We ran DFT-LDA on a neutral Ge vacancy (site 2 of 4) in SnGe7 (P-4m2) (32-atom cell, Ge-rich) (remark: doubtful: it includes the strain energy of another functional's geometry) and found that its E<sub>f</sub> is 2.19 eV.